Simulation summary

PBEsol predicts that Mg$_8$SeTe$_7$ (P3m1) has a volume of the unit cell of 518.6 Å³, a number of atoms in the cell of 16 and a volume per atom of 32.41 Å³.

HSE06 predicts that PdAuSb (P2$_1$3) has a unit cell volume of 248.2 Å³ and a number of atoms in the cell of 12.